Calculated properties

At the DFT-PBEsol level, YLu3Zr2P6 (Amm2, No. 38) (ε_biax = +0.75% in the (010) plane) (remark: without LO-TO splitting) shows a top zone-centre optical mode of 353 cm⁻¹.